According to r²SCAN+rVV10, Ba2RhIrGe2 (P-4m2) has a spin polarization at the Fermi level of -48 %.